Simulation summary

compound & space group & method & formation energy per atom [eV atom⁻¹] \\
\hline
MgTaRuRh & F-43m & r2SCAN & -0.58 \\